Computed values

Pd-Au-In compound PdAu$_8$In$_2$ (C2/m) | DFT-r2SCAN | energy above the convex hull 53 meV atom⁻¹ | E$_{coh}$ per atom 3.41 eV per atom | density of states at the Fermi level 0.31 per eV per atom | unrenormalized Sommerfeld coefficient γ$_0$ 7.9 mJ/(mol K²) | D$_{calc}$ 16.03 g/cm³ | spin-orbit-corrected formation energy per atom -0.112 eV per atom
Rb$_3$TaS$_4$ (rubidium tantalum sulfide) (Pnma) | r2SCAN+rVV10 | isochoric heat capacity C$_V$ at T = 50 K 92.8 J/(mol K) | isochoric heat capacity C$_V$ at T = 100 K 140.0 J/(mol K) | isochoric heat capacity C$_V$ at T = 200 K 173.6 J/(mol K) | isochoric heat capacity C$_V$ at T = 298 K 185.6 J/(mol K) | isochoric heat capacity C$_V$ at T = 600 K 196.0 J/(mol K) | isochoric heat capacity C$_V$ at T = 1000 K 198.4 J/(mol K)
AgCuZnGeTe$_4$ (I-4) | r2SCAN+rVV10 | isochoric heat capacity C$_V$ at T = 50 K 89.6 J/(mol K) | isochoric heat capacity C$_V$ at T = 100 K 151.2 J/(mol K) | isochoric heat capacity C$_V$ at T = 200 K 184.8 J/(mol K) | isochoric heat capacity C$_V$ at T = 298 K 192.8 J/(mol K) | isochoric heat capacity C$_V$ at T = 600 K 197.6 J/(mol K) | isochoric heat capacity C$_V$ at T = 1000 K 199.2 J/(mol K)
MgAsS$_3$ (C2/m) | r2SCAN+rVV10 | isochoric heat capacity C$_V$ at T = 50 K 22.5 J/(mol K) | isochoric heat capacity C$_V$ at T = 100 K 59.5 J/(mol K) | isochoric heat capacity C$_V$ at T = 200 K 97.0 J/(mol K) | isochoric heat capacity C$_V$ at T = 298 K 110.5 J/(mol K) | isochoric heat capacity C$_V$ at T = 600 K 121.0 J/(mol K) | isochoric heat capacity C$_V$ at T = 1000 K 123.5 J/(mol K)
kieserite-type CoSO$_4$·H$_2$O | r2SCAN+U | isochoric heat capacity C$_V$ at T = 50 K 19.8 J/(mol K) | isochoric heat capacity C$_V$ at T = 100 K 54.0 J/(mol K) | isochoric heat capacity C$_V$ at T = 200 K 99.0 J/(mol K) | isochoric heat capacity C$_V$ at T = 298 K 127.8 J/(mol K) | isochoric heat capacity C$_V$ at T = 600 K 173.7 J/(mol K) | isochoric heat capacity C$_V$ at T = 1000 K 196.2 J/(mol K)
Ta-Mn-Fe compound Ta$_5$Mn$_4$Fe (P4/mmm) | DFT-r2SCAN | energy above the convex hull 16 meV atom⁻¹ | E$_{coh}$ per atom 5.84 eV per atom | density of states at the Fermi level 0.41 per eV per atom | unrenormalized Sommerfeld coefficient γ$_0$ 9.6 mJ/(mol K²) | D$_{calc}$ 13.86 g/cm³ | spin-orbit-corrected formation energy per atom -0.121 eV per atom
Sb$_2$F$_7$ (P2$_1$/m) | r2SCAN+rVV10 | lattice vibrational entropy at 50 K 34.2 J/(mol K) | lattice vibrational entropy at 100 K 89.1 J/(mol K) | lattice vibrational entropy at 200 K 183.6 J/(mol K) | lattice vibrational entropy at 298 K 253.8 J/(mol K) | lattice vibrational entropy at 600 K 396.9 J/(mol K) | lattice vibrational entropy at 1000 K 507.6 J/(mol K)
Hf-Mn-Co compound Hf$_2$MnCo (P4/mmm) | DFT-r2SCAN | energy above the convex hull 97 meV atom⁻¹ | E$_{coh}$ per atom 5.35 eV per atom | density of states at the Fermi level 0.57 per eV per atom | unrenormalized Sommerfeld coefficient γ$_0$ 5.40 mJ/(mol K²) | D$_{calc}$ 12.56 g/cm³ | spin-orbit-corrected formation energy per atom -0.193 eV per atom
Sc-Ag-Au-Sn compound Sc$_2$AgAuSn$_2$ (Pm) | DFT-r2SCAN | energy above the convex hull 13 meV atom⁻¹ | E$_{coh}$ per atom 4.14 eV per atom | density of states at the Fermi level 0.05 per eV per atom | unrenormalized Sommerfeld coefficient γ$_0$ 0.78 mJ/(mol K²) | D$_{calc}$ 7.74 g/cm³ | spin-orbit-corrected formation energy per atom -0.679 eV per atom
SrRhGe$_3$ (strontium rhodium germanide) (I4mm) | DFT-r2SCAN | energy above the convex hull 0.0 meV atom⁻¹ | E$_{coh}$ per atom 4.38 eV per atom | density of states at the Fermi level 0.33 per eV per atom | unrenormalized Sommerfeld coefficient γ$_0$ 3.85 mJ/(mol K²) | D$_{calc}$ 6.75 g/cm³
Mg-Ni-Cd compound MgNi$_2$Cd (Fm-3m) | a learned potential, quasi-harmonic to first order, at constant pressure, on a structure that the potential relaxed and DFT didn't | molar heat capacity C$_p$ at room temperature using a machine-learning force field 96.0 J/(mol K)
LiEuO$_2$ (lithium europium oxide) (Pnma) | DFT-r2SCAN | lattice vibrational entropy at 50 K 6.8 J/(mol K) | lattice vibrational entropy at 100 K 22.8 J/(mol K) | lattice vibrational entropy at 200 K 58.4 J/(mol K) | lattice vibrational entropy at 298 K 88.4 J/(mol K) | lattice vibrational entropy at 600 K 150.8 J/(mol K) | lattice vibrational entropy at 1000 K 200.0 J/(mol K)
Sr-Rh-Pd-Sn compound Sr$_2$Rh$_3$PdSn$_4$ (P-4m2) | DFT-r2SCAN | energy above the convex hull 15 meV atom⁻¹ | E$_{coh}$ per atom 4.39 eV per atom | density of states at the Fermi level 0.67 per eV per atom | unrenormalized Sommerfeld coefficient γ$_0$ 15.7 mJ/(mol K²) | D$_{calc}$ 7.85 g/cm³ | spin-orbit-corrected formation energy per atom -0.678 eV per atom
Zr$_3$Ti$_3$Si$_2$P (P-62m) | PBEsol+DMFT | Sommerfeld parameter γ 8.073 mJ/(mol K²)
YRhAg (P63/mmc) | DFT-r2SCAN | energy above the convex hull 101 meV atom⁻¹ | E$_{coh}$ per atom 4.63 eV per atom | density of states at the Fermi level 0.52 per eV per atom | unrenormalized Sommerfeld coefficient γ$_0$ 3.66 mJ/(mol K²) | D$_{calc}$ 8.59 g/cm³
Ir2FeSi (P4/mmm) | DFT-r2SCAN | energy above the convex hull 77 meV atom⁻¹ | E$_{coh}$ per atom 6.31 eV per atom | density of states at the Fermi level 0.32 per eV per atom | unrenormalized Sommerfeld coefficient γ$_0$ 3.04 mJ/(mol K²) | D$_{calc}$ 14.66 g/cm³ | spin-orbit-corrected formation energy per atom -0.390 eV per atom
Hf$_3$AsN$_3$ (C2/m) | r2SCAN, harmonic | ratio of the frequencies just above and just below the lowest phonon gap in r2SCAN (1 for a gapless spectrum) 1.14 | DFT-r2SCAN zero point energy 57.9 meV atom⁻¹ | r2SCAN phonon entropy S$_{ph}$(298 K) 169.4 J/(mol K)
Ni$_2$GeSi (P2$_1$/m) | DFT-r2SCAN | lattice vibrational entropy at 50 K 5.6 J/(mol K) | lattice vibrational entropy at 100 K 26.8 J/(mol K) | lattice vibrational entropy at 200 K 72.0 J/(mol K) | lattice vibrational entropy at 298 K 106.0 J/(mol K) | lattice vibrational entropy at 600 K 172.0 J/(mol K) | lattice vibrational entropy at 1000 K 222.0 J/(mol K)
Tb$_3$FeGaS$_7$ (terbium iron gallium sulfide) (P6$_3$) | DFT-r2SCAN | isochoric heat capacity C$_V$ at T = 50 K 78 J/(mol K) | isochoric heat capacity C$_V$ at T = 100 K 168 J/(mol K) | isochoric heat capacity C$_V$ at T = 200 K 250 J/(mol K) | isochoric heat capacity C$_V$ at T = 298 K 275 J/(mol K) | isochoric heat capacity C$_V$ at T = 600 K 293 J/(mol K) | isochoric heat capacity C$_V$ at T = 1000 K 296 J/(mol K)
O3-LiTiS$_2$ | DFT-r2SCAN | energy above the convex hull 7 meV atom⁻¹ | E$_{coh}$ per atom 4.67 eV per atom | density of states at the Fermi level 0.24 per eV per atom | unrenormalized Sommerfeld coefficient γ$_0$ 2.24 mJ/(mol K²) | D$_{calc}$ 3.04 g/cm³
V-Mo-Cr compound V$_2$Mo$_2$Cr (Cmcm) | DFT-r2SCAN | energy above the convex hull 66 meV atom⁻¹ | E$_{coh}$ per atom 4.86 eV per atom | density of states at the Fermi level 0.55 per eV per atom | unrenormalized Sommerfeld coefficient γ$_0$ 6.55 mJ/(mol K²) | D$_{calc}$ 8.22 g/cm³
CeZnSi (cerium zinc silicide) (P-6m2) | DFT-r2SCAN | energy above the convex hull 18 meV atom⁻¹ | E$_{coh}$ per atom 4.03 eV per atom | density of states at the Fermi level 0.83 per eV per atom | unrenormalized Sommerfeld coefficient γ$_0$ 5.85 mJ/(mol K²) | D$_{calc}$ 5.99 g/cm³
Sc-Hf-Zr compound ScHfZr$_2$ (R3m) | DFT-r2SCAN | energy above the convex hull 70 meV atom⁻¹ | E$_{coh}$ per atom 5.40 eV per atom | density of states at the Fermi level 1.09 per eV per atom | unrenormalized Sommerfeld coefficient γ$_0$ 10.28 mJ/(mol K²) | D$_{calc}$ 7.17 g/cm³ | spin-orbit-corrected formation energy per atom 0.045 eV per atom
VSb$_2$ (vanadium antimonide) (I4/mcm) | PBEsol+DMFT | Sommerfeld parameter γ 10.830 mJ/(mol K²)
BaZnBiAs (barium zinc bismuth arsenide) (I4/mmm) | r2SCAN+rVV10 | energy above the convex hull 41 meV atom⁻¹ | E$_{coh}$ per atom 3.17 eV per atom | density of states at the Fermi level 0.12 per eV per atom | unrenormalized Sommerfeld coefficient γ$_0$ 1.08 mJ/(mol K²) | D$_{calc}$ 7.19 g/cm³ | spin-orbit-corrected formation energy per atom -0.796 eV per atom
VSbO$_4$ (I4$_1$md) | DFT-r2SCAN | isochoric heat capacity C$_V$ at T = 50 K 7.8 J/(mol K) | isochoric heat capacity C$_V$ at T = 100 K 33.6 J/(mol K) | isochoric heat capacity C$_V$ at T = 200 K 81.0 J/(mol K) | isochoric heat capacity C$_V$ at T = 298 K 108.0 J/(mol K) | isochoric heat capacity C$_V$ at T = 600 K 136.8 J/(mol K) | isochoric heat capacity C$_V$ at T = 1000 K 144.6 J/(mol K)
CuAlTiS$_4$ (copper aluminum titanium sulfide) (Imma) | DFT-r2SCAN | isochoric heat capacity C$_V$ at T = 50 K 29.4 J/(mol K) | isochoric heat capacity C$_V$ at T = 100 K 80.5 J/(mol K) | isochoric heat capacity C$_V$ at T = 200 K 135.8 J/(mol K) | isochoric heat capacity C$_V$ at T = 298 K 154.7 J/(mol K) | isochoric heat capacity C$_V$ at T = 600 K 169.4 J/(mol K) | isochoric heat capacity C$_V$ at T = 1000 K 172.9 J/(mol K)
SrCa$_2$PdPt$_6$B$_2$ (R-3m) | DFT-r2SCAN | energy above the convex hull 15 meV atom⁻¹ | E$_{coh}$ per atom 5.56 eV per atom | density of states at the Fermi level 0.20 per eV per atom | unrenormalized Sommerfeld coefficient γ$_0$ 5.6 mJ/(mol K²) | D$_{calc}$ 12.07 g/cm³ | spin-orbit-corrected formation energy per atom -0.828 eV per atom
Pd-Au-Sn compound Pd$_4$Au$_3$Sn (I4/mmm) | DFT-r2SCAN | energy above the convex hull 14 meV atom⁻¹ | E$_{coh}$ per atom 4.02 eV per atom | density of states at the Fermi level 0.37 per eV per atom | unrenormalized Sommerfeld coefficient γ$_0$ 6.96 mJ/(mol K²) | D$_{calc}$ 14.32 g/cm³ | spin-orbit-corrected formation energy per atom -0.283 eV per atom
Ca$_2$La$_4$Bi$_3$N$_2$ (calcium lanthanum bismuth nitride) (I4/mmm) | r2SCAN+rVV10 | energy above the convex hull 87 meV atom⁻¹ | E$_{coh}$ per atom 4.78 eV per atom | density of states at the Fermi level 0.29 per eV per atom | unrenormalized Sommerfeld coefficient γ$_0$ 7.5 mJ/(mol K²) | D$_{calc}$ 6.68 g/cm³ | spin-orbit-corrected formation energy per atom -1.263 eV per atom
amorphous Zn47Si21Sn17W15 oxide | r2SCAN+rVV10 (remark: a learned potential made the glass) | vibrational entropy at 300 K 2.43 k_B per atom | E$_{ZPE}$ 74.7 meV atom⁻¹
Ta-Ru-Ni compound TaRuNi$_4$ (F-43m) | PBEsol+DMFT | Sommerfeld parameter γ 52.308 mJ/(mol K²)